Calculations on MgBeSn2P2As2 (space group P1) with HSE yield a cell volume V (Z = 1) of 187.3 Å³ and a volume per atom of 23.41 Å³.

Calculations on In3NP2 (space group P3m1, no. 156) with PET-MAD-S 1.6 (machine-learned potential) yield a cell volume V of 132.4 Å³, a number of formula units Z of 1 and a volume per atom of 22.07 Å³.